{"formula": "C2LaNi", "sg": "Cc, No. 9", "xc": "DFT (r2SCAN)", "E_form [eV per atom]": -0.3}